Simulation summary

r²SCAN predicts that RbYOS (space group Pmm2) has a volume of the conventional unit cell of 113.7 Å³ and a number of formula units Z of 1.
GGA-PBE gives CuAu-ordered Ga2AsSb (space group P-4m2) a unit-cell volume of 107.4 Å³ and a number of formula units Z of 1.
GGA-PBEsol predicts that CsRbHg2Bi2 (space group P4mm) has a volume of the conventional unit cell of 224.5 Å³ and a number of formula units Z of 1.
r2SCANh gives 1T-vanadium diselenide a unit cell volume of 66.00 Å³ and a number of atoms in the cell of 3.
r²SCAN predicts that tetragonal NdRhIn5 (space group P4/mmm, #123) has a unit-cell volume (7 atoms) of 164.3 Å³.
rev-vdW-DF2 predicts that triclinic BiSb3O6 (space group P1, #1) has a unit cell volume of 178.6 Å³ and a number of atoms in the cell of 10.
HSE06 gives ilmenite-type ZnTiO3 (space group R-3) a cell volume (hexagonal axes, 30 atoms) of 310.5 Å³.
GGA-PBEsol gives hexagonal TaNb2N3 (space group P-6m2, #187) a unit cell volume of 63.89 Å³ and a number of atoms in the cell of 6.
GGA-PBEsol gives orthorhombic Ta2Zr3CN4 (space group Amm2, #38) a cell volume of 232.7 Å³ and a number of formula units Z of 2.
PET-OMAD-S (machine-learned potential) gives monoclinic ZnWSe4 (space group Cc, #9) a unit-cell volume (48 atoms) of 1068 Å³.
PET-OMat-S (machine-learned potential) gives monoclinic TaNbV2GeSi (space group Pm, #6) a volume of the unit cell of 181.9 Å³, a number of formula units Z of 2 and a volume per atom of 15.16 Å³.
LDA gives cubic IrCuAl (space group F-43m, #216) a unit cell volume of 174.3 Å³, a number of formula units Z of 4 and a volume per atom of 14.53 Å³.
PET-OMat-S (machine-learned potential) predicts that orthorhombic Ga3AlP4 (space group Pmm2, #25) has a unit cell volume of 167.0 Å³, a number of formula units Z of 1 and a volume per atom of 20.87 Å³.
r²SCAN predicts that Nb4CP2 (space group P-62m) has a unit cell volume of 305.3 Å³ and a number of atoms in the cell of 21.
SevenNet-l3i5 (machine-learned potential) gives tetragonal Ba2SrNb3O9 (space group P4/mmm, #123) a unit cell volume of 211.9 Å³ and a number of formula units Z of 1.
GGA-PBEsol predicts that tetragonal LaIr2Ga2 (space group P4/nmm, #129) has a conventional cell volume of 185.5 Å³, a number of atoms in the cell of 10 and a volume per atom of 18.55 Å³.
r²SCAN predicts that monoclinic PdRhO4 (space group P21/c, #14) has a volume of the conventional unit cell (Z = 2) of 124.8 Å³ and a volume per atom of 10.40 Å³.
rev-vdW-DF2 gives monoclinic As2SO2 (space group C2, #5) a volume of the conventional unit cell (10 atoms) of 191.5 Å³.
PET-OMat-S (machine-learned potential) predicts that monoclinic Sr2AgSn (space group P21/m, #11) has a unit cell volume (8 atoms) of 273.3 Å³.
GGA-PBEsol predicts that Sb2RuFeO6 (space group Cm) has a unit-cell volume (20 atoms) of 258.2 Å³.
r²SCAN gives Sr8Rh3IrO16 (space group I-4) a volume of the conventional unit cell of 771.1 Å³, a number of formula units Z of 2 and a volume per atom of 13.77 Å³.
MACE-MPA-0 (machine-learned potential) gives rhombohedral ordered Sn0.5Ge0.5S (space group R-3m, #166) a conventional cell volume (hexagonal axes, 12 atoms) of 270.8 Å³.
r2SCAN+rVV10 gives CuGa3As2Te2 (space group P-4m2) a conventional cell volume (Z = 1) of 197.0 Å³.
r²SCAN gives orthorhombic SrPbTi2O6 (space group Amm2, #38) a volume of the conventional unit cell of 247.6 Å³ and a number of formula units Z of 2.
GGA-PBE predicts that orthorhombic GeZr2O6 (space group Immm, #71) has a unit cell volume of 191.5 Å³, a number of atoms in the cell of 18 and a volume per atom of 10.64 Å³.
GGA-PBEsol predicts that monoclinic K2VNbO6 (space group Pm, #6) has a cell volume V of 138.2 Å³ and a number of atoms in the cell of 10.
HSE06 predicts that tetragonal Ag4CuAu3Bi4 (space group I-42m, #121) has a volume of the conventional unit cell (24 atoms) of 530.3 Å³ and a volume per atom of 22.10 Å³.
GGA-PBEsol gives tetragonal YAu2Al2 (space group I4/mmm, #139) a cell volume V of 193.3 Å³ and a number of atoms in the cell of 10.
PBEsol+U predicts that In6TeO12 (space group R-3) has a conventional cell volume (hexagonal axes) of 704.4 Å³ and a number of atoms in the cell of 57.
HSE06 gives orthorhombic Ta2Nb2Ru5 (space group Immm, #71) a unit cell volume (18 atoms) of 276.7 Å³.
r²SCAN predicts that tetragonal LaNiSnGe2 (space group I4mm, #107) has a unit cell volume (Z = 2) of 206.0 Å³.
GGA-PBEsol predicts that Hf2Rh (space group P-3m1) has a cell volume of 107.3 Å³ and a number of atoms in the cell of 6.